Calculated properties

r2SCAN+rVV10 with HSE06 band edges predicts that the InTe (111)/BaAgP (11-20) contact, fit 3 (remark: this method failed a lab check: a barrier's change between two metals on one substrate) has a barrier height ΦBn of 0.434 eV and a barrier height ΦBp of 0.300 eV. r2SCAN+rVV10 with HSE06 band edges gives the TaO2 (100)/hexagonal CuAlO2 (11-20) contact (remark: this method failed a lab check: a barrier's change between two metals on one substrate) a barrier height ΦBn of 1.25 eV and a barrier height ΦBp of 2.25 eV. r2SCAN with HSE06 band edges predicts that an IrGa contact on Si (001) (remark: this method failed its lab check) has a barrier height ΦBn of 0.73 eV and a barrier height ΦBp of 0.38 eV. r2SCAN with hybrid band edges predicts that amorphous Be0.5Zr0.5O1.09N0.27 on monolayer WS2 (remark: a learned potential made the glass; this method failed its lab check) has a conduction band discontinuity (Be0.5Zr0.5O1.09N0.27 relative to WS2) of 1.713 eV and a valence band discontinuity (hole barrier) of 0.813 eV. r2SCAN+rVV10 with HSE06 band edges gives Pm-3m BaMoO3(111) on R-3 CaSnO3(0001) (remark: this method failed a lab check: a barrier's change between two metals on one substrate) a barrier height ΦBn of -0.13 eV and a barrier height ΦBp of 4.93 eV. r2SCAN with HSE06 band edges gives Yb3Si5 on BeTe(110) (remark: this method failed a lab check: a barrier's change between two contacts on one III–V crystal; this method failed a lab check: a barrier's change between two nitrides or other such compounds on Si or Ge) a barrier height ΦBn of 1.94 eV and a barrier height ΦBp of 0.47 eV. r2SCAN with HSE06 band edges gives an AuIn2 contact on AlGaN2 (0001) (remark: this method failed its lab check) a barrier height ΦBn of 1.18 eV and a barrier height ΦBp of 3.01 eV. r2SCAN with HSE06 band edges predicts that an ErS contact on diamond (111) (remark: this method failed its lab check; 4f levels left out) has a barrier height ΦBn of 4.43 eV and a barrier height ΦBp of 0.87 eV. r2SCAN+rVV10 with HSE06 band edges gives the Cu (111)/MgO (100) contact (remark: this method failed a lab check: a barrier's change between two metals on one substrate) a barrier height ΦBn of 3.61 eV and a barrier height ΦBp of 3.09 eV. r2SCAN with hybrid band edges predicts that Al2Zn2O5 on 1L MoS2 (remark: a learned potential made the glass; this method failed its lab check) has a conduction band discontinuity (Al2Zn2O5 relative to MoS2) of 1.487 eV and a valence band discontinuity (hole barrier) of 1.724 eV. r2SCAN+rVV10 with HSE06 band edges gives Fm-3m TbAs(100) on F-43m GaN(110) (remark: this method failed a lab check: a barrier's change between two metals on one substrate; 4f levels left out) a barrier height ΦBn of 0.91 eV and a barrier height ΦBp of 2.09 eV. r2SCAN with HSE06 band edges gives a Ti2N contact on GaN (000-1) (remark: this method failed its lab check) a barrier height ΦBn of 1.09 eV and a barrier height ΦBp of 2.07 eV. r2SCAN+rVV10 with HSE06 band edges gives the IrTe2/1L WSe2 contact (remark: this method failed a lab check: a barrier's change between two contacts, against spectra) a barrier height ΦBn of 1.21 eV and a barrier height ΦBp of 0.537 eV. r2SCAN+rVV10 with HSE06 band edges predicts that a Ni (001)/In2O3 (0001) (corundum structure) stack has a barrier height ΦBn of -0.545 eV. r2SCAN+rVV10 with HSE06 band edges predicts that Rh(111) on Ga2O3(100) (β-gallia structure) has a barrier height ΦBn of 0.80 eV. r2SCAN+rVV10 with HSE06 band edges gives the cubic La (100)/LaOBr (001) contact (remark: this method failed a lab check: a barrier's change between two metals on one substrate) a barrier height ΦBn of 0.55 eV and a barrier height ΦBp of 4.48 eV. r2SCAN+rVV10 with HSE06 band edges predicts that Fm-3m Al(100) on P-3m1 SrMg2N2(10-11) (remark: this method failed a lab check: a barrier's change between two metals on one substrate) has a barrier height ΦBn of 1.86 eV and a barrier height ΦBp of 1.08 eV. r2SCAN with HSE06 band edges predicts that a Ta5B6 contact on Si (111) (remark: this method failed its lab check) has a barrier height ΦBn of 0.57 eV and a barrier height ΦBp of 0.55 eV. r2SCAN+rVV10 with HSE06 band edges predicts that Au(111) on HfO2(110) (polar orthorhombic hafnia structure) has a barrier height ΦBn of 3.58 eV. Measurements on Au on HfO2 find a Schottky barrier for electrons of 3.7 eV (ALD film on (100) Si, internal photoemission). r2SCAN with HSE06 band edges gives a Nb6C5 contact on 6H-SiC (0001) (remark: this method failed its lab check) a barrier height ΦBn of 0.30 eV and a barrier height ΦBp of 2.61 eV. r2SCAN with HSE06 band edges gives a Pt contact on BeTe (110) (remark: this method failed a lab check: a barrier's change between two contacts on one III–V crystal; this method failed a lab check: a barrier's change between two nitrides or other such compounds on Si or Ge) a barrier height ΦBn of 2.09 eV and a barrier height ΦBp of 0.32 eV. r2SCAN with HSE06 band edges gives FeB4 on Si(110) (remark: this method failed its lab check) a barrier height ΦBn of 0.50 eV and a barrier height ΦBp of 0.62 eV. r2SCAN+rVV10 with HSE06 band edges predicts that an Ir (001)/ZrSiO4 (100) (zircon type) stack has a barrier height ΦBn of 2.47 eV. r2SCAN with hybrid band edges gives amorphous Hf0.8Sc0.2O1.9 on 4H-SiC (remark: a learned potential made the glass; this method failed a lab check: barrier for electrons) a conduction band discontinuity (Hf0.8Sc0.2O1.9 relative to 4H-SiC) of 0.896 eV.